crystal	space group	system	experimental value	functional	remark	result
Nb3TaCa3N8	R-3m, #166	-	-	r2SCAN	-	quadrupole coupling size (Ta) 82.5 MHz; highest NQR line (Ta) 17.7 MHz; field gradient Vzz (Nb) 1.43 ×10²¹ V/m²; field gradient's asymmetry (Nb) 0.04; quadrupole coupling size (Nb) 11.1 MHz; highest NQR line (Nb) 1.85 MHz
Rb2PdBi2	Cmcm	-	-	r2SCAN+rVV10 shifted to the HSE06 gap	-	refractive index at 589 nm (along a) 2.76; refractive index at 589 nm (along b) 2.86; refractive index at 589 nm (along c) 3.50
MnTaSe5	P2_1/m, #11	-	-	r2SCAN+rVV10	not the ground state	density of states within about 0.4 eV of the Fermi level 0.278 states/eV per atom; spin polarisation near the Fermi level 65.48 %; largest spin moment on one atom 3.791 μB
Ta3VSe8	R-3m	-	-	r2SCAN+rVV10	-	exfoliation energy 21.2 meV/Å²; exfoliation energy 75 meV/atom; exfoliation energy from a better stacking 22.9 meV/Å²; layer states at Fermi level 0.33 per eV per atom; layer work function 5.12 eV
PtMnBiO6	P4_2nm, #102	-	-	r2SCAN	-	energy of formation -1.2 eV/atom
SrPtGa2Si	I4mm	-	-	optB88-vdW	-	density of states within about 0.2 eV of the Fermi level 0.418 states/eV per atom
PtNi3	P6_3/mmc, #194	-	-	OFR2	-	density 13.17 g/cm³; states at Fermi level 1.69 per eV per atom
Ni5O8	R-3m, #166	at 600 K	-	r2SCAN+U	-	cubic forces at classical thermal displacements percent of harmonic 18; four phonon percent of heat carrying phonons scattering 7; tunnelling percent of conductivity 4
In2CuLiS4	I-4, #82	-	-	r2SCAN	-	density 4.06 g/cm³; energy above competing phases 4 meV/atom; cohesive energy 3.64 eV/atom
Ir3Mg5	Cmmm, #65	-	-	r2SCAN	-	electrons per atom (filled shells, Ir 5d) 8.7; band centre from the Fermi level (filled shells, Ir 5d) -2.08 eV
Nb4Ba3O12	Im-3m, #229	temperature: 300	-	PBEsol	without scattering by electrons; metallic, and in good metals electrons carry most of the heat; the lattice part leaves out scattering by electrons, so may be too high	lattice thermal conductivity in its best direction at 300 K by the Boltzmann equation in PBEsol 9.30 W/(m K); mean lattice thermal conductivity with one isotope of each element at 300 K by the Boltzmann equation in PBEsol 9.32 W/(m K); lattice thermal conductivity along a at 300 K by the Boltzmann equation in PBEsol 9.30 W/(m K); lattice thermal conductivity along b at 300 K by the Boltzmann equation in PBEsol 9.30 W/(m K); lattice thermal conductivity along c at 300 K by the Boltzmann equation in PBEsol 9.30 W/(m K)
HgTaNi2	P4/mmm	-	-	PBEsol	-	elastic Debye temperature 276.6 K
BaInGeF	P4/nmm	-	-	r2SCAN	without scattering by electrons; metallic, and in good metals electrons carry most of the heat; the lattice part leaves out scattering by electrons, so may be too high	lattice thermal conductivity along a at 300 K by the Boltzmann equation in r2SCAN 3.46 W/(m K); lattice thermal conductivity along b at 300 K by the Boltzmann equation in r2SCAN 3.46 W/(m K); lattice thermal conductivity along c at 300 K by the Boltzmann equation in r2SCAN 1.70 W/(m K); mean lattice thermal conductivity with one isotope of each element at 300 K by the Boltzmann equation in r2SCAN 2.89 W/(m K); lattice thermal conductivity in its best direction at 300 K by the Boltzmann equation in r2SCAN 3.46 W/(m K)
SiSn	F-43m	-0.75% biaxial strain in the (111) plane	-	rMS-RPBEl	-	computed band gap 0.7 eV
Y2PdAg	Fm-3m	-	-	r2SCAN	-	interband ε2 (3 eV) 4.9; interband ε2 (5 eV) 7.5
InRhHo4	F-43m, #216	-	-	r2SCAN	-	field gradient Vzz (Rh) 10.6 ×10²¹ V/m²; field gradient's asymmetry (Rh) 0.00; field gradient Vzz (In) 10.8 ×10²¹ V/m²; field gradient's asymmetry (In) 0.00; quadrupole coupling size (In) 202 MHz; highest NQR line (In) 33.6 MHz
SiAsS	P-1, #2	-	-	r2SCAN+rVV10	-	net moment 0.0 μB/atom
post-perovskite MnGeO3	-	-	MnGeO3 (orthorhombic, Pbca): ordered moment 4.37 μB (for Mn, 1.1 K, Mn I site)	HSE06	not the ground state	largest spin moment on one atom 4.589 μB
USr2P2O10	C2/m, #12	-	-	HSE06	-	energy of formation -3.0 eV/atom
SnSTe	P3m1, #156	-	-	rVV10	-	volume 28 Å³/atom
TiHfRbN3	Cmcm, #63	-	-	r2SCAN	-	cohesive energy with spin-orbit coupling 5.74 eV/atom
BiAg3O3	I4_1, #80	Pb(Bi) center, site 8b at 0.1 0.27 0.38, in equilibrium with the phases into which the crystal would decompose	-	r2SCAN with HSE06 band edges	further charges may be stable	formation energy with Fermi level at valence band top (charge -1) 1.48 eV
Nb2Zr3Ge3	P6_3/mcm, #193	-	-	r2SCAN	-	bulk modulus 148 GPa
AlFe6Ge	Cmmm, #65	-	-	r2SCAN	-	nearest neighbours (Fe–Al) 2.56 Å; nearest neighbours (Fe–Fe) 2.57 Å; nearest neighbours (Fe–Ge) 2.57 Å